Simulation summary

- V$_{2}$Y$_{5}$O$_{12}$ (No. 2): r²SCAN+U (remark: has imaginary modes; without LO-TO splitting) highest-frequency Γ mode without LO–TO splitting 752 cm-1
- AlCuNiPd (No. 119): DFT-PBEsol (remark: without LO-TO splitting) highest-frequency Γ mode without LO–TO splitting 305 cm-1
- TaW6Ru (P4/mmm): DFT-HSE06 (remark: without LO-TO splitting) highest-frequency Γ mode without LO–TO splitting 225 cm-1
- HgCdSeTe (No. 160), under biaxial strain of +3% in the (0001) plane, other dimensions fixed: DFT-r2SCAN (remark: without LO-TO splitting) highest-frequency Γ mode without LO–TO splitting 158 cm-1
- ZnRbBP$_{2}$O$_{8}$ (No. 2): DFT-r2SCAN (remark: without LO-TO splitting) highest-frequency Γ mode without LO–TO splitting 1191 cm-1
- BaPtS6 (P-1): DFT-PBEsol (remark: without LO-TO splitting) highest-frequency Γ mode without LO–TO splitting 488 cm-1
- TaSi (No. 62), uniaxial strain ∥ [001]: -0.5%: DFT-HSE06 (remark: without LO-TO splitting) highest-frequency Γ mode without LO–TO splitting 448 cm-1
- MgAg$_{4}$O$_{6}$ (No. 166): DFT-r2SCAN (remark: has imaginary modes; without LO-TO splitting) highest-frequency Γ mode without LO–TO splitting 584 cm-1
- Al$_{7}$GaP$_{2}$As$_{6}$ (No. 6): PET-OMAD-S (machine-learned potential) (remark: without LO-TO splitting) highest-frequency Γ mode without LO–TO splitting 419 cm-1
- PdK$_{2}$F$_{3}$Cl (No. 38): DFT-PBEsol (remark: without LO-TO splitting) highest-frequency Γ mode without LO–TO splitting 517 cm-1
- mercurous tungstate (Hg$_{2}$WO$_{4}$) (No. 15): r²SCAN+rVV10 (remark: without LO-TO splitting) highest-frequency Γ mode without LO–TO splitting 908 cm-1
- ZrNb3C3 (R3m): MACE-MPA-0 (machine-learned potential) (remark: without LO-TO splitting) highest-frequency Γ mode without LO–TO splitting 590 cm-1
- BiTeO$_{4}$ (No. 5): DFT-r2SCAN (remark: without LO-TO splitting) highest-frequency Γ mode without LO–TO splitting 739 cm-1
- HgAg$_{2}$SiSeS$_{3}$ (No. 8): DFT-r2SCAN (remark: without LO-TO splitting) highest-frequency Γ mode without LO–TO splitting 502 cm-1
- Mg3Y3AuSi2 (P-62m): DFT-PBEsol (remark: without LO-TO splitting) highest-frequency Γ mode without LO–TO splitting 306 cm-1
- Ir6Sn5B2 (P-62m): DFT-r2SCAN (remark: without LO-TO splitting) highest-frequency Γ mode without LO–TO splitting 659 cm-1